Computed values

Task: estimate the r2SCAN result for BeMgSiO4 (I-4).
Answer: volume of the conventional unit cell 142.7 Å³, number of formula units Z 2 and volume per atom 10.19 Å³

Task: estimate the LDA result for hexagonal YSi2.
Answer: unit-cell volume 54.42 Å³ and number of formula units Z 1

Task: estimate the N12 result for BeS2 (Pa-3).
Answer: conventional cell volume (12 atoms) 163.7 Å³

Task: estimate the rigid-ion Morse (force field) result for polar orthorhombic ZrO2.
Answer: volume of the unit cell (Z = 4) 136.9 Å³ and volume per atom 11.41 Å³

Q: What does r2SCAN give for Ga3InN4 (Pmn21)?
A: The unit cell volume (16 atoms) is 197.4 Å³.

Task: estimate the LAK result for PbFeO(BO3) (Pnma).
Answer: volume of the conventional unit cell (Z = 4) 361.2 Å³

Q: What does r2SCAN give for cubic AlLaO3?
A: The cell volume V is 54.31 Å³ and the number of atoms in the cell is 5.

Q: What does PBEsol give for NiPt2Ag5 (Cmmm)?
A: The unit-cell volume (16 atoms) is 246.2 Å³.

Task: estimate the r2SCAN result for CsCl-type RbH.
Answer: unit cell volume (2 atoms) 45.50 Å³ and volume per atom 22.75 Å³

Q: What does r2SCAN give for Ta4CuSe8 (P63/mmc)?
A: The conventional cell volume is 540.8 Å³ and the number of formula units Z is 2.

Task: estimate the r2SCAN+rVV10 result for C4H6LiN3O6 (P-1).
Answer: conventional cell volume (Z = 2) 350.0 Å³

Q: What does r2SCAN give for Ga2B (C2/m)?
A: The unit cell volume is 2285 Å³ and the number of formula units Z is 48.

Task: estimate the PBEsol result for MoCoF6 (R-3) (remark: not the ground state; doubtful).
Answer: volume of the conventional unit cell (hexagonal axes) 331.2 Å³ and number of atoms in the cell 24

Task: estimate the PET-OMat-S (machine-learned potential) result for K2IrMoO6 (P4/mmm).
Answer: unit cell volume (Z = 1) 124.2 Å³ and volume per atom 12.42 Å³

Task: estimate the HSE03+SOC result for ZrSrN2 (Imma).
Answer: unit cell volume 462.5 Å³ and number of atoms in the cell 32

Task: estimate the r2SCAN result for PtScAs (P-62m).
Answer: volume of the unit cell 155.2 Å³ and number of atoms in the cell 9

Task: estimate the PBEsol result for Ag5Mg (P-62m).
Answer: unit cell volume 101.3 Å³, number of atoms in the cell 6 and volume per atom 16.88 Å³

Task: estimate the r2SCAN result for Ga2SrSe4 (Cccm).
Answer: volume of the unit cell (28 atoms) 761.9 Å³

Task: estimate the PBEsol result for CdCs2Te2 (Ibam).
Answer: unit cell volume 882.7 Å³ and number of atoms in the cell 20

Q: What does PBE give for SnZnO2 (Imma)?
A: The unit cell volume is 302.3 Å³ and the number of formula units Z is 4.

Q: What does PW91 give for AgAlTe2 (P-3m1)?
A: The unit cell volume is 101.7 Å³, the number of formula units Z is 1 and the volume per atom is 25.42 Å³.

Q: What does vdW-DF3-opt2 give for CrGa12 (Im-3)?
A: The cell volume V (26 atoms) is 434.0 Å³ and the volume per atom is 16.69 Å³.

Task: estimate the PET-OMAD-S (machine-learned potential) result for CdAg2GeS3Te (Cm).
Answer: cell volume 384.8 Å³, number of formula units Z 2 and volume per atom 24.05 Å³

Q: What does r2SCAN give for KLiSO4 (F-43m)?
A: The cell volume (Z = 4) is 442.1 Å³.